Calculations on ScAlNb2Te6 (space group P3m1) with r2SCAN+rVV10 yield a conventional cell volume of 2252 Å³ and a number of formula units Z of 8.